Simulation summary

Q: What does r2SCAN give for Cr5SiB2 in I4/mcm?
A: The mean Bader charge (Cr) is 0.66 e, the mean Bader charge (Si) is -1.08 e and the mean Bader charge (B) is -1.12 e.

Q: What does r2SCAN+rVV10 give for zinc-blende manganese(II) telluride?
A: The mean Bader charge (Mn) is 0.97 e and the mean Bader charge (Te) is -0.97 e.

Q: What does r2SCAN give for Ra3Ni2H12 in P-3m1?
A: The mean Bader charge (Ra) is 1.48 e, the mean Bader charge (Ni) is 0.38 e and the mean Bader charge (H) is -0.43 e.

Task: estimate the r2SCAN+U result for NpPuO6Br2 in C2/m.
Answer: mean Bader charge (Np) 2.88 e, mean Bader charge (Pu) 2.80 e, mean Bader charge (Br) -0.23 e and mean Bader charge (O) -0.87 e

Task: estimate the r2SCAN result for Y2RhCu2 in C2/m.
Answer: mean Bader charge (Y) 1.61 e, mean Bader charge (Rh) -1.46 e and mean Bader charge (Cu) -0.88 e

Task: estimate the r2SCAN+U result for KNp4O12 in C2/m.
Answer: mean Bader charge (K) 0.86 e, mean Bader charge (Np) 2.87 e and mean Bader charge (O) -1.03 e

Task: estimate the r2SCAN+rVV10 result for WO2IBr in Cc.
Answer: mean Bader charge (W) 2.71 e, mean Bader charge (O) -1.06 e, mean Bader charge (I) -0.19 e and mean Bader charge (Br) -0.40 e

Task: estimate the r2SCAN+U result for RbNa2PuF6 in R3.
Answer: mean Bader charge (Rb) 0.90 e, mean Bader charge (Na) 0.90 e, mean Bader charge (Pu) 2.28 e and mean Bader charge (F) -0.83 e

Task: estimate the r2SCAN result for beta-trilithium phosphate.
Answer: mean Bader charge (Li) 0.90 e, mean Bader charge (P) 3.87 e and mean Bader charge (O) -1.64 e

Task: estimate the r2SCAN+rVV10 result for Tl3Bi2InS6 in C2/m.
Answer: mean Bader charge (Tl) 0.60 e, mean Bader charge (Bi) 1.35 e, mean Bader charge (In) 1.42 e and mean Bader charge (S) -0.99 e

Q: What does r2SCAN give for Ru2ZnSb in Fm-3m?
A: The mean Bader charge (Ru) is -0.50 e, the mean Bader charge (Zn) is 0.48 e and the mean Bader charge (Sb) is 0.51 e.

Task: estimate the r2SCAN result for Ni3Pt2Ga8 in Cmmm.
Answer: mean Bader charge (Ni) -0.47 e, mean Bader charge (Pt) -1.27 e and mean Bader charge (Ga) 0.49 e